DFT results

formula & symmetry & system & method & remark & result \\
\hline
KGeON & Pca21, #29 & - & r²SCAN & - & highest polar longitudinal frequency 864 cm-1 \\
ZnPtF6 & P-31c & - & r²SCAN & - & elastic constant (C11) 72.6 GPa; elastic constant (C12) 30.4 GPa; elastic constant (C13) 43.5 GPa; elastic constant (C33) 102 GPa; elastic constant (C44) 42.3 GPa; elastic constant (C15) -0.1 GPa \\
Co3CuIn2 & P3m1, #156 & - & SevenNet-0 (machine-learned potential) & - & volume 15 Å³/atom \\
MnN2 & Pa-3 & - & r²SCAN & - & net moment 1.0 μB/atom \\
MnSn(BO3)2 & R-3, #148 & (01-12) slab, terminated by half a plane of B2O2 over 2 O, from the bulk band edges & r²SCAN+U & - & surface ionization energy 7.1 eV \\
Ca3Ag2Ga & P4/mmm, #123 & - & rev-vdW-DF2 & - & density of states within about 0.2 eV of the Fermi level 0.612 states/eV per atom \\
Mg2ZrSn & P4/mmm & - & r²SCAN & metallic, and in good metals electrons carry most of the heat & bulk over shear modulus 1.39; longitudinal sound speed 5.34 km/s; transverse sound speed 3.24 km/s; mean sound speed 3.58 km/s; Debye temperature 385 K; minimum lattice thermal conductivity 0.86 W/(m K) \\
LaTa3O6 & P6322 & - & HSE06 & - & theoretical band gap 2.1 eV \\
monoclinic Sr2CaWO6 & - & at T = 600 K & r²SCAN & - & lattice thermal conductivity within one 100 nm grain (a) 1.4 W/(m K); lattice thermal conductivity within one 100 nm grain (b) 1.4 W/(m K); lattice thermal conductivity within one 100 nm grain (c) 1.5 W/(m K) \\
AuRuF6 & C2/m, #12 & - & r²SCAN+rVV10 shifted to the HSE06 gap & - & refractive index at 589 nm (at 41° from c) 1.95; refractive index at 589 nm (along b) 2.22; refractive index at 589 nm (at 36° from a) 2.95 \\
RbLiMnTe2 & I-4m2, #119 & - & r²SCAN+rVV10 & - & electron mass (in the ab plane) 1.3 m_e; electron mass (along c) 16 m_e \\
ZrTaSb & I4/mmm, #139 & (110) slab, terminated by half a plane of Ta over ZrSb & r²SCAN & - & tensile surface stress averaged over directions 1.9 N/m \\
Cu3NbTe3Se & R3m, #160 & - & r²SCAN + SOC & The undoped crystal's own electrons and holes change the coefficient by 10 μV/K or more up to 10¹⁸ per cm³ at 900 K, and the second set's often at heavier doping and lower temperature too. Those values hang on the gap, and on giving electrons and holes the same relaxation time. r2SCAN usually makes a gap too narrow. HSE06 gives these bands a gap of 1.40 eV & undoped Seebeck coefficient with scattering by density of states (600 K) 785 μV/K; undoped Seebeck coefficient with scattering by density of states (900 K) 516 μV/K \\
Mg2CdZnTe4 & P-42m & - & DSH & - & theoretical smallest direct gap 2.875 eV \\
TlMnCl3 & Pnma, #62 & - & r²SCAN+U & - & mean Bader charge (Tl) 0.79 e; mean Bader charge (Mn) 1.47 e; mean Bader charge (Cl) -0.75 e \\
Zr2PdAs2 & P63/mmc, #194 & - & r²SCAN & - & electrons per atom (filled shells, Zr 4d) 3.1; band centre from the Fermi level (filled shells, Zr 4d) -2.89 eV; electrons per atom (filled shells, Pd 4d) 9.1; band centre from the Fermi level (filled shells, Pd 4d) -4.40 eV; electrons per atom (filled shells, As 4s) 1.5; band centre from the Fermi level (filled shells, As 4s) -12.30 eV \\